Calculated properties

With r2SCAN, we obtain for LaRuPO [P4/nmm, tetragonal] a magnetization M of 0.00 μB per atom.

Calculations on NaLiCdSe2 [P3m1, trigonal] with r2SCANh yield a magnetization M of 0.00 μB per atom.

With r2SCAN+rVV10, we obtain for ordered Hf0.5Zr0.5Si [Amm2, orthorhombic] a magnetization M of 0.00 μB per atom.

With r2SCAN, we obtain for NaYGeO4 [Pnma] a magnetization M of 0.00 μB per atom.

With r2SCAN+rVV10, we obtain for Ra3BaGe2 [P2_1/m, monoclinic] a magnetization M of 0.00 μB per atom.

With r2SCAN, we obtain for Re2TcRh2 [R3m, rhombohedral] a magnetization M of 0.00 μB per atom.

With PBEsol, we obtain for ZrGeTe [P4/nmm, tetragonal] a magnetization M of 0.00 μB per atom.

Calculations on Ti2SiO5 [I41/amd] with r2SCAN yield a magnetization M of 0.00 μB per atom.